According to r2SCAN+rVV10, Na2SbAsSe4 (space group P-1, #2) has a magnetization M of 0.0 Bohr magnetons per atom. At the DFT-r2SCAN level, MnMoFe2As4 (space group Pm, #6) shows a magnetization M of 1.0 Bohr magnetons per atom.